Task: estimate the vdW-DF-cx result for a 2D form of SnGeSe4 [P2/m] (1 layer thick).
Answer: cleavage energy 0.32 J m-2